Simulation summary

At the r2SCAN+rVV10 level, Rb₂CdThS₄ [P2/m, No. 10] shows a cell volume (8 atoms) of 221.1 Å³ and a volume per atom of 27.64 Å³.
According to SevenNet-l3i5+D3(BJ) (machine-learned potential), AlFBrI [R3m] has a cell volume (hexagonal axes, Z = 3) of 262.7 Å³ and a volume per atom of 21.89 Å³.
According to r2SCAN meta-GGA, PdB₃ [P1̄, No. 2] has a cell volume of 662.4 Å³ and a number of atoms in the cell of 72.
At the DFT (PBEsol) level, palladium(II) metaarsenate [P3̄1m, No. 162] shows a cell volume (Z = 1) of 95.84 Å³.
According to r2SCAN+rVV10, Sc₂Sn₃N₄ [P3̄m1, No. 164] has a cell volume (Z = 2) of 314.6 Å³.
At the HSE06 hybrid DFT level, wurtzite manganese monotelluride [P6₃mc, No. 186] shows a cell volume (Z = 2) of 130.0 Å³ and a volume per atom of 32.49 Å³.
According to WC, GaAlNAs [P3m1, No. 156] has a cell volume of 64.40 Å³ and a number of atoms in the cell of 4.
According to r2SCAN meta-GGA, Na₄In₃RuO₈ [R3̄m, No. 166] has a cell volume (hexagonal axes, 48 atoms) of 576.5 Å³.
According to r2SCAN meta-GGA, cubic perovskite CsHgF₃ has a cell volume (Z = 1) of 97.15 Å³.
According to r2SCAN+D3(BJ), monoclinic silicon monoarsenide has a cell volume of 543.6 Å³, a number of formula units Z of 12 and a volume per atom of 22.65 Å³.
At the PET-OMat-S (machine-learned potential) level, SrCu2SiTe4 [I222] shows a cell volume (Z = 2) of 474.9 Å³.
At the DFT-LDA level, TiCu [P3m1] (remark: doubtful: it relaxed to a cell whose proportions differ from the given one's by over 8%) shows a cell volume (Z = 2) of 53.49 Å³ and a volume per atom of 13.37 Å³.